Calculations on AuCuRb2I6 (C2/m) with r2SCAN+rVV10 yield an energy above hull of 12 meV/atom, a cohesive energy of 2.60 eV/atom, a density of 5.18 g/cm³ and a formation energy with spin-orbit coupling of -0.753 eV/atom.
With DFT (r2SCAN), we obtain for GaAgGe2As4 (I-4) a volume of 23.5 Å³/atom.
With DFT (PBEsol), we obtain for Pd2Mg2TeSeO12 (C2) a lowest optical phonon at the zone centre (negative if imaginary) of 108.9 cm⁻¹, a mean electronic relative permittivity of 5.661 and a long-wavelength refractive index (mean over directions) of 2.379.
With DFT (r2SCAN), we obtain for MgZn2-type Be2Cr a mean on site force constant (Cr) of 189 N/m and a mean on site force constant (Be) of 165 N/m.
With DFT (r2SCAN), we obtain for Ga2IrCo3Mn2 (P-4m2) a hydrostatic bulk modulus of 159 GPa.
With r2SCAN+U+rVV10, we obtain for CdCl2-type NiCl2 (R-3m) (temperature: 600 K) a frequency below which heat is carried (50%) of 89 cm-1 and a frequency below which heat is carried (90%) of 163 cm-1.
With DFT (r2SCAN), we obtain for Sc6As3Se2S (C2/m) a reflectance (450 nm) of 33 %, a reflectance (550 nm) of 28 %, a reflectance (633 nm) of 25 % and a reflectance (650 nm) of 24 %.
With DFT (r2SCAN), we obtain for LiSi2B (P4_2/nmc) a density of 2.39 g/cm³, an energy above competing phases of 5 meV/atom and a cohesive energy of 4.43 eV/atom.
With DFT (r2SCAN), we obtain for RhCaP (P2_13) an energy of formation of -1.16 eV/atom.
Calculations on Cu2V2O7 (P-1) (at 600 K) with DFT (r2SCAN) yield a median free path (heat carriers) of 8.9 nm, a median speed (heat carriers) of 2.7 km/s and a median lifetime (heat carriers) of 2.9 ps.
Calculations on Zn6Ca2Ba (P6/mmm) with DFT (r2SCAN) yield a nearest neighbours (Zn–Zn) of 2.48 Å, a nearest neighbours (Ca–Zn) of 3.28 Å and a nearest neighbours (Ba–Zn) of 3.35 Å.
With DFT (r2SCAN), we obtain for AgH3C5O3S (P-1) a vibrational free energy (50 K) of 164 meV/atom, a vibrational free energy (100 K) of 162 meV/atom, a vibrational free energy (200 K) of 154 meV/atom, a vibrational free energy (298 K) of 142 meV/atom, a vibrational free energy (600 K) of 82 meV/atom and a vibrational free energy (1000 K) of -39 meV/atom.
With DFT (r2SCAN), we obtain for Sn4Zn3MgCa2 (P-4m2) (remark: metallic, and in good metals electrons carry most of the heat) a bulk over shear modulus of 2.22, a longitudinal sound speed of 3.99 km/s, a transverse sound speed of 2.12 km/s, a mean sound speed of 2.36 km/s, a Debye temperature of 244 K and a minimum lattice thermal conductivity of 0.55 W/(m K).
With DFT (r2SCAN), we obtain for GaIrMg (Pnma) an energy of formation of -0.50 eV/atom.
Calculations on Ag2Ca6N (P2_1/c) with DFT (r2SCAN) yield a mean Bader charge (Ca) of 1.24 e, a mean Bader charge (Ag) of -2.67 e and a mean Bader charge (N) of -2.11 e.
With r2SCAN+rVV10, we obtain for the neutral O vacancy (V_O) (next to 3 Si) in Ga2CdSiO6 (P-3m1) (40-atom host supercell) a calculated widest gap near the Fermi level of 0.714 eV and a calculated gap between filled and empty levels of 0.714 eV.